Calculated properties

Crystal & Space group & Case & Functional & Remark & Result \\
\hline
Zr3Ca2O8 & C2/m & lithium substituting for calcium (Li_Ca) & DD-RSH-CAM & further charges may be stable & acceptor ionization energy (0/-1) 2.23 eV; charge-state transition level (0/-1) under the CBM 4.79 eV \\
melt-quenched amorphous Y40O60 (at.%) & - & lutetium substituting for yttrium (Lu_Y), mean over sites & HSE06 & this method failed its lab check; a learned potential made the glass; the carrier often lies away from the defect & charge-state transition level (+1/0) referenced to the VBM 0.64 eV; donor ionization energy (+1/0) 4.56 eV; acceptor ionization energy (0/-1) 4.75 eV; charge-state transition level (0/-1) under the CBM 0.45 eV \\
strontium molybdate & P2_1/c & lanthanum substituting for strontium (La_Sr) & r2SCAN with HSE06 band edges & further charges may be stable & charge-state transition level (+1/0) referenced to the VBM 4.81 eV; donor ionization energy (+1/0) 0.93 eV \\
Mg3TeSe2 & Cc & magnesium self-interstitial (Mg_i) & HSE06 & further charges may be stable & charge-state transition level (+2/+1) referenced to the VBM 2.77 eV; charge-state transition level (+2/+1) under the CBM 0.47 eV; charge-state transition level (+1/0) referenced to the VBM 3.04 eV; donor ionization energy (+1/0) 0.20 eV \\
palladium selenite & C2/m & oxygen self-interstitial (O_i) & r2SCAN+rVV10 with HSE06 band edges & further charges may be stable & charge-state transition level (+1/0) referenced to the VBM 0.66 eV; donor ionization energy (+1/0) 1.53 eV; acceptor ionization energy (0/-1) 2.09 eV; charge-state transition level (0/-1) under the CBM 0.10 eV \\
2H-MoS2 & P63/mmc & N on S's site next to a vacancy of S & HSE06 & N_S–v_S(-2) has its parts in two layers; at or just beyond a band edge in HSE06 & charge-state transition level (-1/-2) referenced to the VBM 1.44 eV; charge-state transition level (-1/-2) under the CBM 0.00 eV \\
magnesium orthosilicate & Fd-3m & magnesium self-interstitial (Mg_i) & HSE06 & further charges may be stable & charge-state transition level (+2/+1) referenced to the VBM 5.15 eV; charge-state transition level (+2/+1) under the CBM 1.83 eV \\
ordered Hf0.25Ti0.75O2 & P-1 & fluorine substituting for oxygen (F_O), site 2i at 0.42 0.63 0.65 & HSE06 & further charges may be stable & charge-state transition level (+1/0) referenced to the VBM 3.25 eV; donor ionization energy (+1/0) 0.81 eV \\
Zn3Te2Se & Cc & selenium vacancy defect (v_Se) & r2SCAN+rVV10 with HSE06 band edges & - & charge-state transition level (+2/0) referenced to the VBM 0.83 eV; charge-state transition level (+2/0) under the CBM 1.40 eV; charge-state transition level (0/-2) referenced to the VBM 1.56 eV; charge-state transition level (0/-2) under the CBM 0.67 eV \\
diamond-cubic germanium & - & arsenic–bismuth complex (As_Ge–Bi_Ge) & HSE06 & - & charge-state transition level (+2/0) referenced to the VBM 0.32 eV; charge-state transition level (+2/0) under the CBM 0.43 eV \\
ZnCu2SiTe3S & Cm & fluorine substituting for tellurium (F_Te), site 2a at 0.62 0 0.21 & r2SCAN with HSE06 band edges & - & charge-state transition level (+1/0) referenced to the VBM 1.08 eV; donor ionization energy (+1/0) 0.02 eV \\
ScY3O6 & Ia-3 & yttrium self-interstitial (Y_i) & HSE06 & further charges may be stable & charge-state transition level (+3/+2) referenced to the VBM 3.47 eV; charge-state transition level (+3/+2) under the CBM 1.90 eV; charge-state transition level (+2/+1) under the CBM 0.98 eV \\
C8H4F3N & P21/c & N vacancy & HSE06 & - & charge-state transition level (+1/0) referenced to the VBM 1.03 eV; donor ionization energy (+1/0) 3.74 eV; acceptor ionization energy (0/-1) 4.57 eV; charge-state transition level (0/-1) under the CBM 0.20 eV \\
MgO & Fm-3m & interstitial Pd & HSE06 & - & charge-state transition level (+3/+2) referenced to the VBM 0.20 eV; charge-state transition level (+3/+2) under the CBM 6.34 eV; charge-state transition level (+2/+1) referenced to the VBM 2.05 eV; charge-state transition level (+2/+1) under the CBM 4.50 eV; charge-state transition level (+1/0) referenced to the VBM 2.95 eV; donor ionization energy (+1/0) 3.59 eV \\
NbTa3Li4O12 & R3 & cobalt substituting for lithium (Co_Li), site 3a at 0 0 0.75 & DD-RSH-CAM & - & charge-state transition level (+4/+3) referenced to the VBM 0.62 eV; charge-state transition level (+4/+3) under the CBM 5.72 eV; charge-state transition level (+1/0) referenced to the VBM 5.59 eV; donor ionization energy (+1/0) 0.76 eV \\
beta-yttrium disilicate & C2/m & silicon vacancy defect (v_Si) & HSE06 & - & charge-state transition level (-2/-4) referenced to the VBM 3.62 eV; charge-state transition level (-2/-4) under the CBM 2.98 eV \\
Al2Ca3As4 & C2/c & aluminum antisite on the arsenic site (Al_As), site 8f at 0.11 0.33 0.48 & r2SCAN with HSE06 band edges & - & charge-state transition level (-1/-2) referenced to the VBM 1.17 eV; charge-state transition level (-1/-2) under the CBM 0.56 eV \\
indium vanadate-V & - & indium vacancy defect (Va_In) & r2SCAN with HSE06 band edges & - & charge-state transition level (+3/+2) referenced to the VBM 0.25 eV; charge-state transition level (+3/+2) under the CBM 2.78 eV; charge-state transition level (+2/+1) referenced to the VBM 1.24 eV; charge-state transition level (+2/+1) under the CBM 1.80 eV; charge-state transition level (+1/-3) referenced to the VBM 1.45 eV; charge-state transition level (+1/-3) under the CBM 1.58 eV \\
Cu2InAlSe4 & I-42m & Sn on In's site & DD-RSH-CAM & - & charge-state transition level (+1/0) referenced to the VBM 1.18 eV; donor ionization energy (+1/0) 0.51 eV; acceptor ionization energy (0/-1) 1.52 eV; charge-state transition level (0/-1) under the CBM 0.17 eV \\
trigonal potassium hexafluorogermanate & - & germanium self-interstitial (Ge_i) & r2SCAN with HSE06 band edges & - & charge-state transition level (+2/0) referenced to the VBM 4.99 eV; charge-state transition level (+2/0) under the CBM 3.76 eV; acceptor ionization energy (0/-1) 7.29 eV; charge-state transition level (0/-1) under the CBM 1.46 eV \\
zinc-blende GaAs & F-43m & As on Ga's site next to Te on As's site & r2SCAN & at or just beyond a band edge in HSE06 & charge-state transition level (+2/+1) referenced to the VBM -0.13 eV \\
Ag2CdO4 & I41/a & O vacancy & r2SCAN with HSE06 band edges & - & charge-state transition level (+2/+1) referenced to the VBM 0.64 eV; charge-state transition level (+2/+1) under the CBM 1.51 eV; charge-state transition level (+1/0) referenced to the VBM 1.11 eV; donor ionization energy (+1/0) 1.04 eV; acceptor ionization energy (0/-1) 2.00 eV; charge-state transition level (0/-1) under the CBM 0.15 eV \\
β-calcium nitride & - & nitrogen self-interstitial (N_i) & r2SCAN with HSE06 band edges & - & charge-state transition level (+1/0) referenced to the VBM 1.13 eV; donor ionization energy (+1/0) 0.59 eV; acceptor ionization energy (0/-1) 1.32 eV; charge-state transition level (0/-1) under the CBM 0.39 eV \\
MgSb2O4 & P42/mbc & Mg on Sb's site & HSE06 & further charges may be stable & acceptor ionization energy (0/-1) 0.81 eV; charge-state transition level (0/-1) under the CBM 2.62 eV \\
rock-salt strontium selenide & Fm-3m & sodium substituting for strontium (Na_Sr) & r2SCAN+rVV10 with HSE06 band edges & further charges may be stable & acceptor ionization energy (0/-1) 0.39 eV; charge-state transition level (0/-1) under the CBM 2.67 eV \\
LiNbO3-type ZnSnO3 & R3c & interstitial H & r2SCAN with HSE06 band edges & - & charge-state transition level (+1/0) referenced to the VBM 3.13 eV; donor ionization energy (+1/0) 0.01 eV \\
In2Ag2SeS3 & C2 & nitrogen substituting for sulfur (N_S), site 2b at 0 0.25 0.5 & HSE06 & - & acceptor ionization energy (0/-1) 0.42 eV; charge-state transition level (0/-1) under the CBM 0.92 eV \\
ordered GaSb0.75As0.25 & P-43m & hydrogen in an interstitial position (H_i) & DD-RSH-CAM & - & charge-state transition level (+1/0) referenced to the VBM 0.47 eV; donor ionization energy (+1/0) 0.00 eV \\
Al2Ge2O7 & C2/c & aluminum self-interstitial (Al_i) & r2SCAN with HSE06 band edges & - & charge-state transition level (+1/0) referenced to the VBM 5.52 eV; donor ionization energy (+1/0) 0.10 eV \\
beryllium diphosphide & C2/c & hydrogen in an interstitial position (H_i) & HSE06 & - & charge-state transition level (+1/-1) referenced to the VBM 1.15 eV; charge-state transition level (+1/-1) under the CBM 0.40 eV \\
cubic perovskite barium zirconate & - & nitrogen substituting for oxygen (N_O) & HSE06 & - & charge-state transition level (+3/+2) referenced to the VBM 1.14 eV; charge-state transition level (+3/+2) under the CBM 3.55 eV; acceptor ionization energy (0/-1) 1.82 eV; charge-state transition level (0/-1) under the CBM 2.87 eV \\
thortveitite-type scandium pyrogermanate & - & germanium antisite on the scandium site (Ge_Sc) & HSE06 & The perfect crystal gains by a distortion that a defect or a carrier set off in another calculation, so it is probably unstable at 0 K, and these numbers are for the undistorted form & charge-state transition level (+1/-1) referenced to the VBM 4.04 eV; charge-state transition level (+1/-1) under the CBM 2.29 eV \\